| formula | space group | method | remark | result |
|---|---|---|---|---|
| In₄S₂Se₃Te | Pm, No. 6 | r2SCAN+D3(BJ) | - | conventional cell volume (10 atoms) 266.0 Å³; volume per atom 26.60 Å³ |
| Sn2As2Te5 | P-3m1 | r2SCAN+rVV10 | - | conventional cell volume (Z = 1) 265.1 Å³ |
| PO₂ | Cmce, No. 64 | r2SCAN+rVV10 | - | conventional cell volume 276.7 Å³; number of formula units Z 8 |
| hafnium nickel hydride HfNi₃H | Pm3̄m, No. 221 | DFT (r2SCAN) | - | conventional cell volume 53.25 Å³; number of atoms in the cell 5 |
| Ba₂RuC₁₈H₁₈Cl₆ | P1̄, No. 2 | r2SCAN+rVV10 | - | conventional cell volume 502.2 Å³; number of atoms in the cell 45 |
| thorium tin carbide Th₃SnC | Cmcm, No. 63 | DFT (r2SCAN) | - | conventional cell volume 525.2 Å³; number of atoms in the cell 20; volume per atom 26.26 Å³ |
| Ho2Mn2O7 | P21 | r2SCAN+U | - | conventional cell volume 478.3 Å³; number of formula units Z 4 |
| MgCdNF | P3m1, No. 156 | DFT (PBE) | - | conventional cell volume 64.79 Å³; number of formula units Z 1 |
| MoNiP | P-62m | DFT (r2SCAN) | - | conventional cell volume (9 atoms) 109.2 Å³; volume per atom 12.13 Å³ |
| Sr2TeSe2 | I4/mmm | PET-MAD-S 1.6+D3(BJ) (machine-learned potential) | - | conventional cell volume 300.5 Å³; number of atoms in the cell 10 |
| CaIr2As2 | P4/nmm | DFT (r2SCAN) | - | conventional cell volume (Z = 2) 180.0 Å³ |
| lead tin oxide PbSnO₃ | Amm2, No. 38 | DFT (PBE) | - | conventional cell volume 144.0 Å³; number of formula units Z 2 |
| cesium barium cerium oxide Cs₃Ba₂CeO₆ | C2/m, No. 12 | DFT (r2SCAN) | - | conventional cell volume (24 atoms) 532.3 Å³; volume per atom 22.18 Å³ |
| barium cadmium thallium antimonide BaCd₂TlSb₃ | Imm2, No. 44 | r2SCAN+rVV10 | - | conventional cell volume (Z = 4) 866.6 Å³ |
| C6H18N8O6Te2 | P-1 | r2SCAN+D3(BJ) | doubtful: two programs disagree under rVV10 | conventional cell volume (Z = 1) 385.6 Å³ |
| NiAs-type PtSn | - | MACE-MPA-0 (machine-learned potential) | - | conventional cell volume (4 atoms) 83.72 Å³ |
| Hf₂NbSn intermetallic | P4/mmm, No. 123 | DFT (r2SCAN) | - | conventional cell volume (4 atoms) 82.95 Å³ |
| HfZrCTe | P6̄m2, No. 187 | MS-B86bl | - | conventional cell volume (Z = 2) 141.3 Å³; volume per atom 17.67 Å³ |
| YbMnIn₅ intermetallic | P4/mmm, No. 123 | DFT (r2SCAN) | - | conventional cell volume (7 atoms) 166.5 Å³; volume per atom 23.79 Å³ |
| Pt₂GeSi | Pmc2₁, No. 26 | DFT (r2SCAN) | - | conventional cell volume 126.3 Å³; number of atoms in the cell 8 |
| Zn3BN3 | P4/mmm | DFT (r2SCAN) | - | conventional cell volume (Z = 1) 72.87 Å³ |
| SbAlO₃ | R3m, No. 160 | DFT (r2SCAN) | - | conventional cell volume (hexagonal axes, 15 atoms) 170.2 Å³ |
| lanthanum bismuth aluminum oxide LaBiAl₂O₆ | Imm2, No. 44 | DFT (PBE) | - | conventional cell volume (Z = 2) 222.5 Å³ |
| TaMoAu intermetallic | Cmmm, No. 65 | hybrid DFT (HSE06) | - | conventional cell volume (12 atoms) 200.2 Å³ |